{"compound": "CaLaAgS2Se", "space_group": "Cmcm", "system": "lattice fixed to that of PbLaAgS2Se", "method": "GW (G0W0 from r²SCAN)", "theoretical Eg^dir [eV]": 2.942}
{"compound": "Cu2ZnSiTe3S", "space_group": "Cm", "method": "Boltzmann equation in r²SCAN", "off-diagonal share of the lattice thermal conductivity at 300 K from r2SCAN Boltzmann transport [%]": 1.17, "κL,max/κL,min at 300 K (r2SCAN, BTE)": 1.17, "lattice thermal conductivity along the least conductive direction at 300 K (BTE, r2SCAN) [W m⁻¹ K⁻¹]": 5.55, "r2SCAN BTE mode-averaged phonon linewidth normalized by frequency at 300 K [%]": 1.68, "average lattice thermal conductivity at 300 K (r2SCAN) [W m⁻¹ K⁻¹]": 6.05}
{"compound": "HfHTeCl", "space_group": "R3m", "method": "r²SCAN+rVV10", "electron effective mass m* [m₀]": 0.74}
{"compound": "C15H12BrNO2S", "space_group": "P-1", "method": "r²SCAN+rVV10", "energy offset between the first and second valence bands [eV]": 0.13}
{"compound": "CaAl2Si2-type BaMg2As2", "space_group": "P-3m1", "system": "Al on Mg's site", "method": "DD-RSH-CAM", "E(0/1+) - E_VBM [eV]": 1.80, "donor ionization energy (0/1+) [eV]": 0.03}
{"compound": "PbTaF7", "space_group": "P21/m", "method": "r²SCAN+SOC", "bandgap (r2SCAN, SOC included) [eV]": 5.27}
{"compound": "BaCu2Al", "space_group": "R-3m", "method": "DFT (r2SCAN)", "V/N [Å3/atom]": 23}
{"compound": "vanadium tetrafluoride", "space_group": "Pmna", "method": "r²SCAN+U+rVV10", "Vzz at the V nucleus [×10²¹ V/m²]": -3.79, "EFG asymmetry parameter η at the V site": 0.09, "modulus of the vanadium nuclear quadrupole coupling e²Qq/h [MHz]": 4.76, "highest nuclear quadrupole resonance frequency of vanadium [MHz]": 1.02}
{"compound": "ScRhSi2", "space_group": "Pnma", "method": "r²SCAN+SOC", "remark": "The undoped crystal's own electrons and holes change the coefficient by 10 μV/K or more up to 10²¹ per cm³ at 300 K, up to 10²¹ at 600 K and up to 10²¹ at 900 K, and the second set's often at heavier doping and lower temperature too. Those values hang on the overlap, and on giving electrons and holes the same relaxation time. HSE06 gives these bands no gap", "Seebeck tensor component Scc at 300 K without doping [uV/K]": 1, "Seebeck tensor component Scc at 600 K without doping [uV/K]": -2, "Seebeck tensor component Scc at 900 K without doping [uV/K]": -5}
{"compound": "parkerite-type Rh3Bi2S2", "method": "r²SCAN+SOC", "remark": "The undoped crystal's own electrons and holes change the coefficient by 10 μV/K or more up to 10²¹ per cm³ at 300 K, up to 10²¹ at 600 K and up to 10²¹ at 900 K, and the second set's often at heavier doping and lower temperature too. Those values, of which some even have their sign reversed, hang on the overlap, and on giving electrons and holes the same relaxation time. r2SCAN can close a real gap", "undoped thermopower at 300 K with ∇T along the direction of best electrical conduction [uV/K]": 14, "undoped thermopower at 600 K with ∇T along the direction of best electrical conduction [uV/K]": 16, "undoped thermopower at 900 K with ∇T along the direction of best electrical conduction [uV/K]": 14, "zero-doping Seebeck coefficient at 300 K in the second most conductive principal direction [uV/K]": 6, "zero-doping Seebeck coefficient at 600 K in the second most conductive principal direction [uV/K]": 6, "zero-doping Seebeck coefficient at 900 K in the second most conductive principal direction [uV/K]": 3}
{"compound": "SrCa3Ir", "space_group": "C2/m", "method": "DFT (r2SCAN)", "V/N [Å3/atom]": 35}
{"compound": "Sr3MoO6", "space_group": "P21/c", "method": "DFT (r2SCAN)", "elastic constant C11 [GPa]": 179, "elastic constant C12 [GPa]": 101, "elastic constant C13 [GPa]": 73.2, "elastic constant C22 [GPa]": 190, "elastic constant C23 [GPa]": 65.6, "elastic constant C33 [GPa]": 196}
{"compound": "C18H10Cl2O2S2", "space_group": "P-1", "method": "r²SCAN+rVV10", "modulus of the sulfur nuclear quadrupole coupling e²Qq/h [MHz]": 31.2, "highest nuclear quadrupole resonance frequency of sulfur [MHz]": 17.8, "Vzz at the Cl nucleus [×10²¹ V/m²]": 34.2, "EFG asymmetry parameter η at the Cl site": 0.14, "modulus of the chlorine nuclear quadrupole coupling e²Qq/h [MHz]": 67.6, "highest nuclear quadrupole resonance frequency of chlorine [MHz]": 33.9}
{"compound": "RbO(001) (Immm)/PdSe2(001) (Pbca) heterointerface", "method": "r²SCAN+rVV10 with HSE06 band edges", "valence band lineup (film measured from the substrate) [eV]": -0.47}
{"compound": "LiAg6Al", "space_group": "P4/mmm", "method": "SevenNet-l3i5 (machine-learned potential)", "Hill shear modulus [GPa]": 21.77, "E_Hill [GPa]": 60.03, "elastic constant C11 [GPa]": 122.8, "elastic constant C12 [GPa]": 56.86, "elastic constant C13 [GPa]": 70.15, "elastic constant C33 [GPa]": 102.9}
{"compound": "Pd2As2O7", "space_group": "C2/c", "method": "DFT (r2SCAN)", "E_hull [meV/atom]": 52, "cohesive energy (E_coh) [eV atom⁻¹]": 4.02, "ρ [g cm⁻³]": 5.30}